DFT results

Task: estimate the DFT-r2SCAN result for YUO$_4$ in No. 70.
Answer: unit cell volume 618.2 Å³, number of formula units Z 8 and volume per atom 12.88 Å³

Task: estimate the DFT-r2SCAN result for MgCuAs in No. 129.
Answer: unit cell volume (Z = 2) 98.28 Å³

Task: estimate the r2SCAN+rVV10 result for CsSb$_2$I$_7$ in No. 42.
Answer: unit cell volume (Z = 4) 1751 Å³ and volume per atom 43.77 Å³

Q: What does MACE-MPA-0 (machine-learned potential) give for AuCu3-type YTl$_3$?
A: The unit cell volume is 109.1 Å³ and the number of formula units Z is 1.

Task: estimate the r2SCAN+rVV10 result for Cu$_2$BeSiTe$_4$ in No. 82.
Answer: unit cell volume 395.0 Å³ and number of atoms in the cell 16

Q: What does PET-OMAD-S+D3(BJ) (machine-learned potential) give for 2H-WSSe?
A: The unit cell volume is 105.6 Å³ and the number of atoms in the cell is 6.

Task: estimate the DFT-PBEsol result for Ba$_2$MgBi$_2$ in No. 36.
Answer: unit cell volume 778.9 Å³ and number of atoms in the cell 20

Task: estimate the DFT-HSE06 result for In$_3$AlSbPAs$_2$ in No. 8.
Answer: unit cell volume 443.9 Å³ and number of atoms in the cell 16

Task: estimate the PBE+D3(BJ) result for MgZn2O3 in P-3m1.
Answer: unit cell volume (6 atoms) 58.13 Å³ and volume per atom 9.688 Å³

Task: estimate the DFT (LDA) result for LaScAl2O6 in R32.
Answer: unit cell volume (hexagonal axes, Z = 3) 297.6 Å³

Q: What does DFT-r2SCAN give for ScRu3Sn2 in P-3m1?
A: The unit cell volume (12 atoms) is 195.0 Å³ and the volume per atom is 16.25 Å³.

Q: What does DFT-PBE give for alpha-anhydrous cadmium sulfate?
A: The unit cell volume is 156.6 Å³ and the number of formula units Z is 2.

Q: What does DFT-PBE give for TiSn$_2$SiO$_8$ in No. 12?
A: The unit cell volume (24 atoms) is 261.8 Å³.

Task: estimate the r2SCAN+rVV10 result for Cs2NiCl5 in P4/mmm.
Answer: unit cell volume 248.4 Å³ and number of atoms in the cell 8

Task: estimate the DFT-PBEsol result for ordered Hf$_{0.25}$Zr$_{0.75}$Se$_2$ in No. 65.
Answer: unit cell volume 541.0 Å³ and number of atoms in the cell 24

Q: What does SevenNet-0 (machine-learned potential) give for TaNbSi$_3$C$_5$ in No. 156?
A: The unit cell volume is 118.6 Å³ and the number of formula units Z is 1.